First-principles data

Formula; Space group; Theory; Cell volume V [Å³]; Number of atoms in the cell
HfSnS4; Pmmn; DFT-PBE; 307.5; 12